Simulation summary

Crystal	Symmetry	Functional	Structural energy difference relative to the Pm-3m form [meV per atom]
rhombohedral TaKO3	R-3	RPA@r2SCAN	56.05